DFT results

hybrid DFT (HSE06) gives Mn4Zn3GaSi4 (Amm2) a net magnetic moment of 1.21 μB/atom.
MACE-MPA-0 (machine-learned potential) gives TiZrGe (I4/mmm) a bulk modulus of 117 GPa.